{"formula": "Fe8Zn", "sg": "I4/mmm", "xc": "Meep, on r2SCAN", "contrast of the reticle's dense line/space pattern [%]": 96.6, "mask-induced best-focus difference between two pitches [nm]": 9.9}
{"formula": "MnRh4In3", "sg": "Im-3m, cubic", "xc": "Meep, on r2SCAN", "contrast of the reticle's dense line/space pattern [%]": 97.8, "mask-induced best-focus difference between two pitches [nm]": 5.6}